Simulation summary

formula, space group, theory, formation enthalpy [eV per atom]
C₁₂H₁₀O₂PbS₂, "P2₁/c, #14", r2SCAN+rVV10, -0.2
Mo₃Ru₃AgAl, "Pmm2, #25", PET-MAD-S 1.6 (machine-learned potential), 0.2